Computed values

r²SCAN+rVV10 predicts that Ba2MgP2 [Cmc21] has a nearest neighbours (Mg–P) of 2.63 Å and a nearest neighbours (Ba–P) of 3.12 Å.
r2SCAN gives Ca4Ag3Au2 [No. 164] an interband ε2 (0.5 eV) of 83, an interband ε2 (0.75 eV) of 55, an interband ε2 (1 eV) of 37, an interband ε2 (1.25 eV) of 21, an interband ε2 (1.5 eV) of 16 and an interband ε2 (2 eV) of 9.2.